Computed values

SrO₄I₂ in Ccce by rVV10 -> volume of the unit cell (28 atoms) 541.9 Å³